Computed values

With r2SCAN+rVV10, we obtain for MnAl2Te4 in I-42m a thermal expansion coefficient along the a axis at 300 K of 6.6 10⁻⁶/K, a linear thermal expansion coefficient αb at 300 K of 6.6 10⁻⁶/K and a linear thermal expansion coefficient along the c axis at 300 K of 9.1 10⁻⁶/K.